Computed values

r2SCAN+rVV10 gives Ca1 Cl6 Na1 Np1 (No. 163) a distance to the next valence band of its spin of 0.00 eV and a distance to the valence top of the other spin of 2.54 eV.

r2SCAN+rVV10 gives In3 Se8 U1 Y3 (No. 166) a distance to the next valence band of its spin of 0.31 eV.

r²SCAN gives K1 Li2 O7 Pu2 (No. 12) a distance to the next valence band of its spin of 0.01 eV.

r2SCAN+U gives Co1 F6 Mg1 Sn1 (No. 149) a distance to the next valence band of its spin of 0.19 eV.

r²SCAN predicts that Cr1 O6 Pu1 Rb1 (No. 4) has a distance to the next valence band of its spin of 0.00 eV and a distance to the valence top of the other spin of 0.10 eV.

r²SCAN predicts that yttrium(II) oxide (No. 59) has a distance to the next valence band of its spin of 0.69 eV.

r2SCAN+U+rVV10 gives I8 Mn3 V1 (No. 166) a distance to the next valence band of its spin of 0.00 eV.

r2SCAN+rVV10 predicts that RbMnP (P4/nmm) has a distance to the next valence band of its spin of 0.00 eV.